r²SCAN+rVV10 predicts that orthorhombic Ba₂MnGaTe₅ (Cmc2₁, #36) has a hull distance of 69 meV atom⁻¹, an atomisation energy per atom of 3.74 eV/atom, a density of states at the Fermi energy of 0.21 per eV per atom, a bare linear specific-heat coefficient γ_b of 4.41 mJ/(mol K²), a density ρ of 5.63 g/cm3 and a formation enthalpy with spin-orbit coupling of -1.134 eV/atom.

PBEsol predicts that trigonal Sc₂O₂Te (P3̄m1, #164) has an absolute entropy at 298.15 K of 116.45 J/(mol K).

PBEsol+DMFT gives orthorhombic NiAsSe (Pmn2₁, #31) a Sommerfeld coefficient of 5.661 mJ/(mol K²).

r²SCAN predicts that tetragonal SrMg₂AuSi (I4mm, #107) has a hull distance of 7 meV atom⁻¹, an atomisation energy per atom of 3.21 eV/atom, a density of states at the Fermi energy of 0.37 per eV per atom, a bare linear specific-heat coefficient γ_b of 4.35 mJ/(mol K²), a density ρ of 5.23 g/cm3 and a formation enthalpy with spin-orbit coupling of -0.563 eV/atom.